Computed values

[r2SCAN+rVV10] triclinic C₈H₇EuO₉S (P1̄): saturation magnetic polarisation J_s = 0.25 T
[HSE] orthorhombic K₃Mn₂Br₃Cl₄ (Immm): largest sphere-integrated Mn moment magnitude = 4.41 μB
[HSE] cubic ScNiAs (F4̄3m): ion-clamped dielectric constant = 14.4, index of refraction (n) = 3.80, refractive index anisotropy (Δn) = 0.000, below-gap reflectance = 0.340, electronic contribution to the polarizability = 9.48 Å³ per formula unit
[r²SCAN] (111̄)-oriented triclinic NiSi₃P₂ surface (P1), terminated by 2 P over SiP and, on the other side, terminated by 2 Si over Si: mean surface excess energy per unit area = 1.19 J m⁻², half the trace of the mean surface stress tensor (tensile positive) = 1.3 N/m
[PET-MAD-S 1.6 (machine-learned potential)] TiSnGe2O8 (Imm2): incompressibility = 224 GPa
[r²SCAN] monoclinic MnGaB (C2/m): theoretical density = 6.18 g/cc, signed distance to the hull of all other phases (positive above) = 99 meV atom⁻¹, cohesive energy E_c = 4.30 eV per atom, electronic density of states at the Fermi level N(E_F) = 0.34 per eV per atom
[RPA@PBEsol] CsCl-type MnRh (remark: doubtful: it includes the strain energy of another functional's geometry): heat of formation = -0.3 eV per atom
[SOGGA11] SrCaTi2O6 (Pmc21) (remark: doubtful: it includes the strain energy of another functional's geometry): heat of formation = -2.7 eV per atom
[r²SCAN] monoclinic Y₃Mg₇Ir₄ (C2/m): electronic density of states at the Fermi level N(E_F) = 0.42 per eV per atom
[HSE] tetragonal ordered Mg₀.₅Hg₀.₅SiP₂ (I4̄), aluminum incorporated on the magnesium sublattice (AlMg): (+1/0) level relative to the valence band maximum = 2.17 eV, (+1/0) level's depth below the conduction band minimum = 0.03 eV
[r²SCAN] monoclinic Hf₄Fe₂In₅ (P2/m): EFG tensor eigenvalue V_zz for Fe = -4.10 ×10²¹ V/m², Fe quadrupolar asymmetry parameter η_Q = 0.43
[r²SCAN] cubic HfFe₄Pd (F4̄3m), +2.25% shear strain between [110] and [001]: lowest optical-branch frequency at the BZ center (negative for an imaginary mode) = 116.4 cm^-1
[r²SCAN] rhombohedral MgS (R3m), at 300 K: lattice contribution to the thermal conductivity parallel to a = 36 W m⁻¹ K⁻¹, lattice contribution to the b-axis thermal conductivity = 36 W m⁻¹ K⁻¹, c-axis lattice thermal conductivity = 31 W m⁻¹ K⁻¹
[r2SCAN+SOC] orthorhombic Hf₂NbRh₆Zn₃ (Immm), -2.25% uniaxial strain along [010]: calculated energy gap = 0.0 eV
[r2SCAN+U] rhombohedral Sr₂La₃CuFe₄O₁₅ (R3̄m): EFG tensor eigenvalue V_zz for Sr = 0.66 ×10²¹ V/m², Sr quadrupolar asymmetry parameter η_Q = 0.00, absolute value of eQV_zz/h at the strontium nucleus = 4.85 MHz, highest nuclear quadrupole resonance frequency of strontium = 0.808 MHz, EFG tensor eigenvalue V_zz for Cu = 0.00 ×10²¹ V/m²
[HSE06 + SOC] monoclinic La₂OS₂ (P2₁/c), negative charge carriers (e⁻): thermoelectric power (TEP) at 600 K with doping of 1e+18 per cubic centimetre = -729 μV K⁻¹, thermoelectric power (TEP) at 600 K with doping of 1e+19 per cubic centimetre = -531 μV K⁻¹, thermoelectric power (TEP) at 600 K with doping of 1e+20 per cubic centimetre = -334 μV K⁻¹, thermoelectric power (TEP) at 600 K with doping of 1e+21 per cubic centimetre = -146 μV K⁻¹
[r2SCAN+rVV10] rhombohedral Y₈InSb₃Te₄ (R3̄m): incompressibility = 62 GPa
[r²SCAN] Rb4Mo5O15(SeO3)2·2H2O (C2): minimum H–O interatomic distance = 0.97 Å, minimum Se–O interatomic distance = 1.67 Å, minimum Mo–O interatomic distance = 1.70 Å, minimum Rb–O interatomic distance = 2.85 Å
[r2SCAN with HSE06 band edges] Zr₅Si₃/silicon (111) interface, with segregated Zn (remark: this method failed its lab check): barrier height Φ_Bn = 0.33 eV, barrier height Φ_Bp = 0.79 eV
[r²SCAN] orthorhombic RbSiH₅ (Ima2): 4p-projected electron count per Rb site in the occupied bands = 6.0, mean energy of the filled rubidium 4p states measured from the valence band edge = -10.56 eV, 3p-projected electron count per Si site in the occupied bands = 2.6, mean energy of the filled silicon 3p states measured from the valence band edge = -3.87 eV, 1s-projected electron count per H site in the occupied bands = 1.2, mean energy of the filled hydrogen 1s states measured from the valence band edge = -3.18 eV
[HSE06 + SOC] monoclinic KNa₃WO₅ (C2/m), p-type transport (remark: The holes are so heavy that they may hop rather than move in bands, which the calculation assumes): thermoelectric power (TEP) at 300 K with doping of 1e+18 per cubic centimetre = 764 μV K⁻¹, thermoelectric power (TEP) at 300 K with doping of 1e+19 per cubic centimetre = 565 μV K⁻¹, thermoelectric power (TEP) at 300 K with doping of 1e+20 per cubic centimetre = 367 μV K⁻¹, thermoelectric power (TEP) at 300 K with doping of 1e+21 per cubic centimetre = 165 μV K⁻¹
[r²SCAN] Ca6Rh5O15 (R32): energy above the hull (EAH) = 79 meV atom⁻¹, cohesive energy E_c = 5.14 eV per atom, theoretical density = 5.12 g/cc
[r²SCAN] orthorhombic CaSn (Cmcm), interstitial hydrogen (Hᵢ): binding energy of a single interstitial H atom = 0.19 eV, relaxation volume Ω_rel of an interstitial hydrogen atom = 0.3 Å3, change in total magnetization of the cell upon insertion of one H atom = 0.00 μB
[r²SCAN] BaLa (P4/nmm): interband part of Im ε(ω) at a photon energy of 0.5 eV = 48, interband part of Im ε(ω) at a photon energy of 0.75 eV = 37, interband part of Im ε(ω) at a photon energy of 1 eV = 34, interband part of Im ε(ω) at a photon energy of 1.25 eV = 26, interband part of Im ε(ω) at a photon energy of 1.5 eV = 21, interband part of Im ε(ω) at a photon energy of 2 eV = 14